[SevenNet-l3i5 (machine-learned potential)] Cs4F5Tl (C2/m): unit cell volume = 549.4 Å³, number of formula units Z = 2
[GGA-PBE] B33 TiNi (Cmcm): cell volume V (Z = 4) = 110.5 Å³
[MS1] AlO4V (C2/m): cell volume = 256.6 Å³, number of atoms in the cell = 24
[MACE-MPA-0+D3(BJ) (machine-learned potential)] Cd2GeO6Sn (R3): volume of the unit cell (hexagonal axes) = 345.1 Å³, number of formula units Z = 3
[r²SCAN] TiRu2OsAl2 (P4/mmm): volume of the unit cell (12 atoms) = 164.5 Å³, volume per atom = 13.71 Å³
[r2SCAN+rVV10] K3NdP2S8 (P2_1/c): cell volume V = 1441 Å³, number of formula units Z = 4
[GGA-PBEsol] Ba2Ga (I4/mmm): volume of the conventional unit cell = 241.2 Å³, number of atoms in the cell = 6
[LAK] Cs2Hg6S7 (P4_2nm): unit cell volume (30 atoms) = 888.6 Å³
[GGA-PBEsol] Co3FeNi2 (P2/m): cell volume V = 63.21 Å³, number of formula units Z = 1
[r²SCAN] Al13Mg16 (Cm): cell volume V = 1132 Å³, number of formula units Z = 2
[PET-OMat-S (machine-learned potential)] CdPSbSr2 (Cmc2_1): volume of the conventional unit cell = 617.9 Å³, number of atoms in the cell = 20
[HSE] Ag2CdS3SiTe (Cm): cell volume V = 391.7 Å³, number of formula units Z = 2
[SevenNet-0 (machine-learned potential)] F4LiV (I4_1/a): unit-cell volume (Z = 4) = 249.7 Å³
[PET-MAD-S 1.6 (machine-learned potential)] C2Ge5Sn (R3m): conventional cell volume (hexagonal axes) = 448.0 Å³, number of formula units Z = 3
[r²SCAN] HfO5Sc2 (C2/c): unit cell volume = 394.9 Å³, number of atoms in the cell = 32
[r²SCAN] LiO6Si2Ti pyroxene: cell volume = 425.2 Å³, number of atoms in the cell = 40